In₄P₂AsSb in P3m1, at 4 GPa by GFN1-xTB (tight binding) -> lowest optical phonon at the zone centre (negative if imaginary) -32.23 cm⁻¹
Ca₂MgZn₃ in P6₃/mmc by r2SCAN -> nearest neighbours (Zn–Zn) 2.73 Å, nearest neighbours (Mg–Zn) 2.86 Å, nearest neighbours (Ca–Zn) 3.28 Å
HfMo₅ in P4/mmm by r2SCAN -> elastic constant C33 375.0 GPa, elastic constant C44 89.26 GPa, Poisson's ratio (Hill average) 0.301, longitudinal speed of sound in a polycrystal 5.778 km/s, transverse speed of sound in a polycrystal 3.085 km/s, elastic Debye temperature 403.7 K
CdIn2GeAs4 in I-42m, on the lattice of CdIn2SiAs4 by rSCAN -> computed smallest direct gap 0.174 eV
Ce₄AsS₃ in I4/mmm by r2SCAN -> magnetic moment 0.0 μB per atom
MnGaMoO6 in P42nm by r²SCAN+U shifted to the HSE06 gap -> computed onset above band gap 0.33 eV, onset of direct absorption at 10 per μm 2.13 eV, direct absorption at 589 nm 9.3 per μm, efficiency of an ideal solar cell 0.5 μm thick by direct absorption 26.5 %
HfZr₃Mo₂Si₄ in Amm2, -1% biaxial strain in the (001) plane by r2SCAN -> longest distance from Si to its first shell of neighbours 2.781 Å, strain normal to the (001) plane 0.648 %
ScPt₂Ga in I4/mmm by r2SCAN -> colour CIELAB (L*) 82, colour CIELAB (a*) -2, colour CIELAB (b*) 5, colour CIELAB (C*) 5